Calculated properties

compound & space group & case & functional & result \\
\hline
ordered CdTe0.5Se0.25S0.25 & I-42m & substitutional F impurity at the Te site, in the growth that favours it most & r2SCAN+rVV10 with HSE06 band edges & formation energy E_f of the defect with charge +1 for a Fermi level at the top of the valence band 0.15 eV; formation energy E_f of the defect with charge 0 for a Fermi level at the top of the valence band 1.48 eV; formation energy E_f of the defect with charge -1 for a Fermi level at the top of the valence band 2.35 eV \\
chalcopyrite GaAs0.5P0.5 & - & substitutional Cr impurity at the Ga site, in the growth that favours it most & r2SCAN with HSE06 band edges & formation energy E_f of the defect with charge +1 for a Fermi level at the top of the valence band 1.03 eV; formation energy E_f of the defect with charge 0 for a Fermi level at the top of the valence band 1.44 eV; formation energy E_f of the defect with charge -1 for a Fermi level at the top of the valence band 2.45 eV; formation energy E_f of the defect with charge -2 for a Fermi level at the top of the valence band 4.19 eV \\